Formula	Space group	Functional	Calculated gap of one spin [eV]
Ag2BrClF	#12	DFT-HSE06	3.63
RbCaRu2O8	#164	DFT-HSE06	3.99
Ag3CrS4	Pmn21	DFT-HSE06	2.76
Sr2Mn2CmO7	I4mm	DFT-HSE06	3.86
CeAg3Br8	#166	DFT-HSE06	1.60